First-principles data

Ag2InGaO4 in P-3m1 was studied in derived from AMSET without the carriers' screening of phonons (r²SCAN's bands fitted to HSE06's, with spin-orbit coupling), and from the phonons' Boltzmann equation (r²SCAN), where its ZT_max (p-type, T = 600 K, κ$_{ph}$ scaled from 300 K) equals 0.159.
Within derived from AMSET without the carriers' screening of phonons (r²SCAN's bands fitted to HSE06's, with spin-orbit coupling), and from the phonons' Boltzmann equation (r²SCAN), GaAlAsP in R3m (temperature: 600, bands: hse06, carriers: holes, doping: 19) is found to have a ZT_max (p-type, T = 600 K, κ$_{ph}$ scaled from 300 K) of 0.052.
Within derived from AMSET without the carriers' screening of phonons (r²SCAN's bands fitted to HSE06's, with spin-orbit coupling), and from the phonons' Boltzmann equation (r²SCAN+rVV10), hexagonal AcN in P6$_3$mc, hexagonal is found to have a ZT_max (p-type, T = 600 K, κ$_{ph}$ scaled from 300 K) of 0.0402.
Within derived from AMSET without the carriers' screening of phonons (r²SCAN's bands fitted to HSE06's, with spin-orbit coupling), and from the phonons' Boltzmann equation (r²SCAN), orthorhombic FeSi$_2$ in Cmce, orthorhombic is found to have a ZT_max (p-type, T = 600 K, κ$_{ph}$ scaled from 300 K) of 0.168.